Simulation summary

crystal, method, remark, result, observed
cubic Cu2O (110) deposited on tetragonal XeIF7 (112), r²SCAN+rVV10 with HSE06 band edges, -, valence offset (film less substrate) 2.52 eV; conduction offset (film less substrate) -0.22 eV, -
orthorhombic MgTi2O5 (110) deposited on orthorhombic Ca3VN3 (100), r²SCAN+rVV10 with HSE06 band edges, -, valence offset (film less substrate) -3.30 eV; conduction offset (film less substrate) -0.75 eV, -
orthorhombic OsP2 (101) deposited on tetragonal LaOF (001), r²SCAN+rVV10 with HSE06 band edges, -, valence offset (film less substrate) 2.42 eV; conduction offset (film less substrate) -2.60 eV, -
orthorhombic Sb2S3 (100) deposited on rhombohedral BaTiO3 (11-20), r²SCAN+rVV10 with HSE06 band edges, -, valence offset (film less substrate) 1.71 eV; conduction offset (film less substrate) -0.17 eV, -
monoclinic HfZrO4 (001) [ferroelectric hafnia (100)] deposited on cubic YN (100), r²SCAN+rVV10 with HSE06 band edges, -, valence offset (film less substrate) -2.28 eV; conduction offset (film less substrate) 2.37 eV, -
"F-43m CuBr(110) on F-43m SiGe(110), fit 2", DFT-HSE06, this method missed its lab check, valence offset (film less substrate) -0.22 eV; conduction offset (film less substrate) 0.93 eV, -
monoclinic Cu2SnS3 (010) deposited on trigonal Si3N4 (10-10), r²SCAN+rVV10 with HSE06 band edges, -, valence offset (film less substrate) 2.15 eV; conduction offset (film less substrate) -3.39 eV, -
C2/c Bi2Se3O10(100) on Amm2 SrNb6O16(010), r²SCAN+rVV10 with HSE06 band edges, -, valence offset (film less substrate) -1.20 eV; conduction offset (film less substrate) 0.346 eV, -
monoclinic Al2O3 (100) deposited on tetragonal Pb2ZrTiO6 (110) [perovskite (100)], r²SCAN+rVV10 with HSE06 band edges, -, valence offset (film less substrate) -0.76 eV, -
Fm-3m K2O(111) on I4/mmm Ca4As2O(101), r²SCAN+rVV10 with HSE06 band edges, -, valence offset (film less substrate) -1.42 eV; conduction offset (film less substrate) -0.0652 eV, -
cubic Ge (111) deposited on cubic Si (111), r²SCAN+rVV10 with HSE06 band edges, -, valence offset (film less substrate) 0.861 eV; conduction offset (film less substrate) 0.416 eV, "the interface of Si with Ge: valence band offset = 0.83 eV (in size, film, Ge pseudomorphically strained on Si, X-ray photoelectron spectroscopy), conduction band offset = 0.15 eV (in size, electron affinity difference from n-n heterojunction barriers, current density)"
hexagonal K3As (10-10) deposited on orthorhombic Ta3N5 (110), r²SCAN+rVV10 with HSE06 band edges, -, valence offset (film less substrate) 1.54 eV; conduction offset (film less substrate) 0.0321 eV, -
TiO2 (101) [I41/amd] deposited on rhombohedral KLuS2 (0001), r²SCAN+rVV10 with HSE06 band edges, -, valence offset (film less substrate) -3.15 eV; conduction offset (film less substrate) -2.84 eV, -
F-43m GaN(110) on Pnnm In4Te3(010), r²SCAN+rVV10 with HSE06 band edges, -, valence offset (film less substrate) -1.54 eV; conduction offset (film less substrate) 0.998 eV, -
R3m KBrO3(11-20) on R-3 SbI3(0001), r²SCAN+rVV10 with HSE06 band edges, -, valence offset (film less substrate) -0.832 eV; conduction offset (film less substrate) 1.76 eV, -
rhombohedral TlErS2 (0001) deposited on tetragonal CuInS2 (101), r²SCAN+rVV10 with HSE06 band edges, 4f levels left out, valence offset (film less substrate) 1.34 eV; conduction offset (film less substrate) 1.96 eV, -
F-43m BN(110) on Fm-3m CaTe(100), r²SCAN+rVV10 with HSE06 band edges, -, valence offset (film less substrate) -3.22 eV; conduction offset (film less substrate) 0.543 eV, -
hexagonal MoSe2 (0001) deposited on tetragonal CdZnTe2 (100) [zincblende (110)], r²SCAN+rVV10 with HSE06 band edges, -, valence offset (film less substrate) -0.0312 eV; conduction offset (film less substrate) -0.159 eV, -
cubic Lu2O3 (100) deposited on tetragonal AgTaF6 (001), r²SCAN+rVV10 with HSE06 band edges, -, valence offset (film less substrate) 1.37 eV; conduction offset (film less substrate) 1.89 eV, -
tetragonal Sr3SiO5 (101) deposited on hexagonal MoTe2 (0001), r²SCAN+rVV10 with HSE06 band edges, -, valence offset (film less substrate) -1.06 eV; conduction offset (film less substrate) 3.35 eV, -
monoclinic InNbO4 (110) deposited on cubic LaAlO3 (110), r²SCAN+rVV10 with HSE06 band edges, -, valence offset (film less substrate) -0.734 eV; conduction offset (film less substrate) -0.733 eV, -
orthorhombic Bi2GeO5 (110) deposited on orthorhombic LaAsTe (100), r²SCAN+rVV10 with HSE06 band edges, -, valence offset (film less substrate) -2.86 eV, -
trigonal TiS2 (0001) deposited on tetragonal SrS2 (112), r²SCAN+rVV10 with HSE06 band edges, -, valence offset (film less substrate) -0.02 eV; conduction offset (film less substrate) -1.78 eV, -
"rhombohedral MgPdF6 (11-20) deposited on rhombohedral TeO3 (11-20), coincidence cell 4", r²SCAN+rVV10 with HSE06 band edges, -, valence offset (film less substrate) -0.658 eV; conduction offset (film less substrate) 0.432 eV, -